* NaRhF6 (space group R-3): r2SCAN unit cell volume (hexagonal axes, 24 atoms) 337.1 Å³
* orthorhombic Al6Ru (space group Cmcm, #63): r2SCAN unit cell volume 434.3 Å³, number of formula units Z 4
* Na2PbCl6 (space group P-3m1): PBEsol (remark: doubtful: two programs disagree under PBEsol) unit cell volume 291.9 Å³, number of atoms in the cell 9
* Pt2AgGe4 (space group C2/m): r2SCAN unit cell volume 260.4 Å³, number of formula units Z 2